Calculated properties

We ran DFT-r2SCAN on LaIrBN in P4/nmm, no. 129 and found that its principal component of the electric field gradient at the nitrogen site is -0.52 ×10²¹ V/m², its EFG asymmetry parameter η at the N site is 0.00, its modulus of the nitrogen nuclear quadrupole coupling e²Qq/h is 0.257 MHz and its highest NQR transition frequency for N is 0.193 MHz.
We ran DFT-HSE06 on Tl2Ba2PbCu2O8 in I4/mmm, no. 139 and found that its computed band gap Eg is 1.14 eV.
We ran r2SCANh on ZnV3O7 in Pnma, no. 62 and found that its ΔHf is -2.50 eV atom⁻¹.
When AlB2-type TbB2 is calculated with DFT-r2SCAN, the occupation n_5d per Tb atom is 2.0, the centre of gravity of the occupied Tb 5d states with respect to the Fermi energy is -2.77 eV, the occupation n_2p per B atom is 2.4 and the centre of gravity of the occupied B 2p states with respect to the Fermi energy is -2.84 eV.
We ran r2SCAN+rVV10 on P213 CoSi(100) on Pnma TiB(001) and found that its ideal work of separation is 4.03 J/m2, its closest atomic contact across the interface is 2.02 Å and its contact potential across the interface is 0.80 eV.
When Pd2PtAu in R-3m, no. 166 is calculated with DFT-r2SCAN, the reflectivity for light of wavelength 450 nm is 65 %, the reflectivity for light of wavelength 550 nm is 68 %, the reflectivity for light of wavelength 633 nm is 70 % and the reflectivity for light of wavelength 650 nm is 71 %.
We ran r2SCAN with HSE06 band edges on Fe on Cu's site in Cu2TiSe3 in C2/m (site 4i at 0.04 0 0.16) and found that its luminescence band width at 300 K for capture of an electron by the defect with charge +1 is 0.22 eV.
When PdTi5Te10 in Cm is calculated with DFT-r2SCAN, the atomic volume is 27.3 Å³ per atom.
We ran HSE06 with spin-orbit coupling on Ca2PtHgAs2 in Pmmn, no. 59 and found that its HSE06+SOC band gap is 0.00 eV and its E_inv (HSE06, negative for inverted bands) is -0.34 eV.
We ran DFT-r2SCAN on RbNaY2F8 in Pmmm, no. 47 and found that its shortest Y–F bond length is 2.29 Å, its shortest Na–F bond length is 2.53 Å and its shortest Rb–F bond length is 2.66 Å.
We ran DFT-r2SCAN on ScPd8Sb2 in Immm, no. 71 and found that its real part of the dielectric constant at a wavelength of 633 nm is -2.7 and its imaginary part of the dielectric function at 633 nm is 19.
We ran r2SCAN + SOC on electrons in the conduction band of ZrBeSi in P6_3/mmc, no. 194 (remark: The undoped crystal's own electrons and holes change the coefficient by 10 μV/K or more up to 10²¹ per cm³ at 300 K, up to 10²¹ at 600 K and up to 10²¹ at 900 K, and the second set's often at heavier doping and lower temperature too. Those values hang on the overlap, and on giving electrons and holes the same relaxation time. HSE06 gives these bands no gap) and found that its highest power factor normalised by the relaxation time at 300 K is 11 ×10¹⁰ W/(m K² s), its highest power factor normalised by the relaxation time at 600 K is 32 ×10¹⁰ W/(m K² s) and its highest power factor normalised by the relaxation time at 900 K is 44 ×10¹⁰ W/(m K² s).